Computed values

- CaFeSn (P4/nmm): PET-OMat-S (machine-learned potential) (remark: without LO-TO splitting) highest zone-center phonon 203 cm-1
- cubic ZIS (Fd-3m): DFT (r2SCAN) band gap's slope at 300 K -0.64 meV/K, band gap's zero point shift -167 meV, band gap's shift at 300 K -294 meV, band gap's change from 0 to 300 K -127 meV, mean electronic permittivity 6.50 [lab value: ZnIn2S4 (layered): electronic permittivity = 6 (in the basal plane, 300 K, infrared)]
- amorphous Sn42In33Zn25 oxide: DFT (r2SCAN) (remark: a learned potential made the glass) static dielectric constant 14.497
- Li2AcAlTeSe2S (P1): DFT (PBEsol) static dielectric constant 14.8
- platinum, +1% uniaxial strain along [111]: DFT (r2SCAN) resistivity times mean free path, ρλ (in the basal plane) 3.484 10⁻¹⁶ Ω m², resistivity times mean free path, ρλ (along c) 3.749 10⁻¹⁶ Ω m², energy relative to the unstrained cell 0.705 meV/atom, uniaxial stress, positive in tension 1.659 GPa
- Gd3Si2O8Br (Ima2): DFT (r2SCAN) magnetic moment 0.00 μB/atom
- Ti4AlSnC2 (P-6m2): DFT (LDA) density of states within about 0.2 eV of the Fermi level 0.363 states/eV per atom
- I-42d CuInS2(110) on F-43m SiC(110): r2SCAN+rVV10 with HSE06 band edges valence offset (film less substrate) 0.940 eV, conduction offset (film less substrate) -0.0951 eV